Computed values

With SG4, we obtain for CuPt7 (Fm-3m) a volume of the unit cell (32 atoms) of 465.8 Å³.
Calculations on NiPd3Zn2 (P4/mmm) with SevenNet-l3i5 (machine-learned potential) yield a volume of the unit cell (6 atoms) of 84.39 Å³ and a volume per atom of 14.06 Å³.
With r2SCAN, we obtain for CrGa4Ti4W (P4/m) a volume of the unit cell of 158.7 Å³ and a number of formula units Z of 1.
With r²SCAN+rVV10, we obtain for Ni12OsTa7Te12 (P2/m) a volume of the unit cell (64 atoms) of 1250 Å³.
With r2SCAN, we obtain for CoZn3 (P63/mmc) a volume of the unit cell of 102.6 Å³ and a number of formula units Z of 2.
With r2SCAN, we obtain for KSb8Ti6 (P6/mmm) a volume of the unit cell (Z = 1) of 387.9 Å³.
Calculations on Ca2Co3RuGa3Ge (Pmm2) with r2SCAN yield a volume of the unit cell of 170.7 Å³, a number of formula units Z of 1 and a volume per atom of 17.07 Å³.
With PBE, we obtain for L12 Pt3Zn (Pm-3m) a volume of the unit cell (Z = 1) of 60.88 Å³.
Calculations on HgPd4Te3 (Imm2) with r2SCAN yield a volume of the unit cell of 339.5 Å³, a number of formula units Z of 2 and a volume per atom of 21.22 Å³.
With PBEsol, we obtain for CoW8 (I4/mmm) a volume of the unit cell of 274.4 Å³, a number of formula units Z of 2 and a volume per atom of 15.24 Å³.
Calculations on Ag5Cu (Pmmm) with vdW-DF-cx yield a volume of the unit cell of 96.48 Å³ and a number of atoms in the cell of 6.
With PBEsol0, we obtain for Cd2Hg2S5Zn (I-4m2) a volume of the unit cell of 471.1 Å³ and a number of formula units Z of 2.
With AM05, we obtain for Sc2Tl (P63/mmc) a volume of the unit cell (Z = 2) of 136.1 Å³.
Calculations on MnPRb (P4/nmm) with PBEsol yield a volume of the unit cell (6 atoms) of 159.4 Å³.
Calculations on VPt (Pm-3m) with PBEsol yield a volume of the unit cell of 29.15 Å³ and a number of atoms in the cell of 2.
With r²SCAN+rVV10, we obtain for Ga3Zr2 (Cmcm) a volume of the unit cell of 363.8 Å³ and a number of formula units Z of 4.
Calculations on Rb2CeNdSe4 (P2/m) with r²SCAN+rVV10 yield a volume of the unit cell (8 atoms) of 260.4 Å³.
Calculations on Mn2HfWO8 (Cmmm) with r2SCAN (remark: not the ground state) yield a volume of the unit cell of 274.2 Å³ and a number of formula units Z of 2.
With AM05, we obtain for TiZn (R-3m) a volume of the unit cell (hexagonal axes, 6 atoms) of 90.53 Å³ and a volume per atom of 15.09 Å³.
Calculations on AlCaGaO4 (P21/m) with r2SCAN yield a volume of the unit cell (Z = 2) of 157.8 Å³ and a volume per atom of 11.27 Å³.
With optB86b-vdW, we obtain for Ge2N2O (Cmc21) a volume of the unit cell of 276.3 Å³, a number of formula units Z of 4 and a volume per atom of 13.82 Å³.
With PET-MAD-S 1.6 (machine-learned potential), we obtain for As3NaZn4 (R-3m) a volume of the unit cell (hexagonal axes, 24 atoms) of 482.3 Å³.
Calculations on BiThSe (P4/nmm) with r²SCAN+rVV10 yield a volume of the unit cell (Z = 2) of 167.3 Å³.
With PBE, we obtain for CuO6Pb2Tl2 (I4/mmm) a volume of the unit cell of 341.8 Å³, a number of atoms in the cell of 22 and a volume per atom of 15.54 Å³.